Calculated properties

cubic ordered In0.75Al0.25P (P-43m, No. 215) by r2SCAN => average Bader charge of In 0.97 e, average Bader charge of Al 2.17 e, average Bader charge of P -1.27 e